According to r²SCAN, RuAlCa2O6 [#123] has a magnetic moment of 0.00 μB/formula unit.

According to HSE, In2Ni2Co2CdMg [#115] (remark: another spin order may be lower) has a magnetic moment of 3.48 μB/formula unit.

According to GGA-PBEsol, Ni2RuFe2 [#107] (remark: doubtful; another spin order may be lower) has a magnetic moment of 5.32 μB/formula unit.

At the r2SCAN+D4 level, TaTe2 [#11] shows a magnetic moment of 0.00 μB/formula unit.

According to GGA-PBEsol, Nb2NiO6 [#65] (remark: not the ground state) has a magnetic moment of 2.00 μB/formula unit.

According to GGA-PBEsol, Ni3Co4Ga [P4/mmm] (remark: another spin order may be lower) has a magnetic moment of 7.54 μB/formula unit.

According to r²SCAN, Pd3NiMn2Ge3 [#38] (remark: another spin order may be lower) has a magnetic moment of 7.26 μB/formula unit.

According to r²SCAN, Ta2Au2Ge [I4/mmm] has a magnetic moment of 0.00 μB/formula unit.

According to HISS, Mn2Pt3Co4 [#12] (remark: another spin order may be lower) has a magnetic moment of 16.70 μB/formula unit.

According to HSE, ThBiNd2LaO4Te [#99] (remark: 4f moments left out) has a magnetic moment of 0.00 μB/formula unit.

At the r2SCAN+U level, BaCo3V2O10H2 [#166] shows a magnetic moment of 0.00 μB/formula unit.

At the r2SCAN+rVV10 level, Mn2GeSe5 [#20] shows a magnetic moment of 0.00 μB/formula unit.

According to r²SCAN, MnScSi [#62] has a magnetic moment of 0.00 μB/formula unit.

According to r²SCAN, LaGdO3 [Pnma] has a magnetic moment of 0.00 μB/formula unit.

According to r²SCAN, Rb2Zn3GeP4 [C222] has a magnetic moment of 0.00 μB/formula unit.

At the r²SCAN level, K2Ni3S4 [Fddd] shows a magnetic moment of 0.00 μB/formula unit.